First-principles data

## GeNScTi (P-3m1)
TPSS results
calculated band gap: 0.0 eV

## amorphous As38Ge22Se28.4Te11.6
r²SCAN+D3 results
remark: a learned potential made the glass
formation energy: -0.005 eV/atom

## Rh3Ru2 (C2/m)
r²SCAN results
colour CIELAB (L*): 92
colour CIELAB (a*): 0.00
colour CIELAB (b*): 1
colour CIELAB (C*): 2

## Mg5O6V (C2/m), element: V
harmonic phonons (r²SCAN, with PBEsol+U's Born charges) results
root-mean-square displacement of V along one axis at 0 K by r2SCAN: 0.0363 Å
root-mean-square displacement of V along one axis at 298 K by r2SCAN: 0.054 Å

## Al7CrO24Y8 (P-1)
r²SCAN0 results
calculated band gap: 7.2 eV

## CuIn4PtSr2 (Amm2)
r²SCAN results
resistivity times mean free path along worst axis: 23.1 ×10⁻¹⁶ Ω m²

## Dy2Ru3Ge5 (Ibam)
r²SCAN results
absorption of a small sphere in water (400 to 700 nm): 10 μm²/μm³
absorption of a small sphere in water (700 to 1350 nm): 5.0 μm²/μm³

## Cd2CuInS4 (I-4)
HSE06 results
calculated least direct gap: 1.46 eV
calculated band gap with spin-orbit coupling: 1.45 eV

## B2Ru5Sc2W (P4/mbm)
r²SCAN results
plasma frequency: 3.58 eV
rms Fermi velocity: 3.28 ×10⁵ m/s
resistivity times mean free path: 13.9 ×10⁻¹⁶ Ω m²
lowest plasma frequency: 2.70 eV
highest plasma frequency: 4.90 eV
resistivity times mean free path along best axis: 7.82 ×10⁻¹⁶ Ω m²

## Br8Hg2MnRb (P-1)
r²SCAN+U+rVV10 shifted to the HSE06 gap results
refractive index at 589 nm (at 42° from b): 2.13
refractive index at 589 nm (at 39° from c): 2.06
refractive index at 589 nm (at 50° from a): 2.88

## CaY3 (P-6m2), (11-20) slab, 5.4 Å film
HISS results
work function: 2.9 eV

## PdCo6Au2In3 (P3m1)
GGA-PBEsol results
density of states within about 0.4 eV of the Fermi level: 1.150 states/eV per atom
spin polarisation near the Fermi level: -64.76 %
largest spin moment on one atom: 1.853 μB

## RbAg2HfF8 (C2/m)
r²SCAN results
formation energy: -2.7 eV per atom

## As2Fe2NSr2 (C2/m)
HSE06 results
calculated least direct gap: 1.27 eV

## La2Au4InGe3 (P-4m2)
r²SCAN results
states at Fermi level with spin-orbit coupling: 0.37 per eV per atom

## ordered MgSe0.25Te0.75 (I-42m)
evGW@r²SCAN results
calculated smallest direct gap: 4.016 eV

## Si4Ti3 (Cmcm)
r²SCAN results
electrons per atom (filled shells, Ti 3d): 3.1
band centre from the Fermi level (filled shells, Ti 3d): -2.18 eV
electrons per atom (filled shells, Si 3p): 3.0
band centre from the Fermi level (filled shells, Si 3p): -4.42 eV

## CaAl2O4 (P21/c)
r²SCAN results
mean electron effective mass: 0.44 electron masses

## PtRuSn2Ta2 (I-42d), hydrogen at an interstitial site, in the growth that favours it most
r²SCAN with HSE06 band edges results
formation energy with Fermi level in mid gap: 1.08 eV

## Pd3Au12In (P4/mmm)
r²SCAN results
states at Fermi level with spin-orbit coupling: 0.29 per eV per atom

## Li5O5Ta (C2/m), substitutional titanium impurity at the tantalum site, in the growth that favours it most
r²SCAN with HSE06 band edges results
formation energy with Fermi level at valence band top (charge 0): 1.36 eV
formation energy with Fermi level at valence band top (charge -1): 2.45 eV
formation energy with Fermi level at valence band top (charge -2): 7.77 eV

## ordered GaSe0.5S0.5 (R3m)
r²SCAN+D3(BJ) results
lattice constant a: 3.669 Å
lattice constant c: 47.37 Å
density: 4.520 g/cm³
mean distance to the nearest neighbour: 2.391 Å
shortest distance from Ga to its first shell of neighbours: 2.353 Å
longest distance from Ga to its first shell of neighbours: 2.438 Å

## wurtzite cadmium sulphide
DD-r²SCANH results
calculated band gap: 2.6 eV
experimental value: band gap 2.4 eV (bulk)

## Ca3F8Pb (Pm-3m), +1.6% biaxial strain in the (001) plane, other dimensions held
GGA-PBEsol results
static dielectric constant: 13